Computed values

Cs3EuSb2O6 in P-3m1; DFT (r2SCAN); Bader volume averaged over Cs sites 34.4 Å3; Bader volume averaged over Eu sites 15.7 Å3; Bader volume averaged over Sb sites 28.2 Å3; Bader volume averaged over O sites 16.4 Å3
monoclinic MnSb2F8 in C2/m, No. 12; r²SCAN+U+rVV10; avg. Bader charge (Mn) 1.69 e; avg. Bader charge (Sb) 2.26 e; avg. Bader charge (F) -0.78 e
rhombohedral Pd2PuLi2P2 in R-3m, No. 166; DFT (r2SCAN); total DOS at the Fermi energy calculated with SOC 0.61 per eV per atom
monoclinic Al2Ba2Ge3 in C2/m, No. 12; DFT (r2SCAN); ε″ (interband, 0.5 eV) 10; ε″ (interband, 0.75 eV) 9.5; ε″ (interband, 1 eV) 9.7; ε″ (interband, 1.25 eV) 9.4; ε″ (interband, 1.5 eV) 11; ε″ (interband, 2 eV) 14
P-6m2 WC(11-20) on P63/mmc BaAgSb(0001); r²SCAN+rVV10; shortest nearest-neighbour distance across the interface 2.95 Å; interface dipole Δ 3.16 eV
HfPt2S5Se in P3m1; DFT (r2SCAN) (remark: doubtful: it includes the strain energy of another functional's geometry); heat of formation -0.91 eV/atom
tetragonal BeLiP in P4/nmm, No. 129, free holes; r²SCAN + spin-orbit coupling; 600 K Seebeck coefficient when doped to 1e+18 carriers per cubic centimeter 648 uV/K; 600 K Seebeck coefficient when doped to 1e+19 carriers per cubic centimeter 450 uV/K; 600 K Seebeck coefficient when doped to 1e+20 carriers per cubic centimeter 254 uV/K; 600 K Seebeck coefficient when doped to 1e+21 carriers per cubic centimeter 88 uV/K
tetragonal RuO2(110) grown on cubic CoSi(100); r²SCAN+rVV10; ideal work of separation 2.41 J/m²; shortest nearest-neighbour distance across the interface 1.64 Å; contact potential difference V_CPD 0.88 eV
SiC, migration of the N_Si–Va_Si pair, 4H, 2- charge state, unpaired electrons: 1; RPA+ on r²SCAN's orbitals (remark: r2SCAN's gap at that k-point is only 0.35 eV in one structure, and the RPA is unsure at small gaps; The program warned of lost_moment; this method missed its lab check); (0 0 1) in-plane migration barrier 6.14 eV
tetragonal Al2Fe2YC in P4/mmm, No. 123; DFT-PBEsol; atomic volume 13.4 Å³/atom
ramsdellite MnO2 in Pnma; r²SCAN+U; maximum phonon wavenumber 814 cm⁻¹; mean vibrational frequency 449 cm⁻¹; Debye characteristic temperature from the first moment of the phonon spectrum 861 K; max. phononic bandgap width 33 cm⁻¹; ZPVE 83.4 meV per atom; mass-specific isochoric heat capacity at 298 K 0.584 J/(g K)
orthorhombic Ga3Pt2Ba in Cmcm, No. 63; DFT (r2SCAN); ε″ (interband, 3 eV) 10; ε″ (interband, 5 eV) 7.1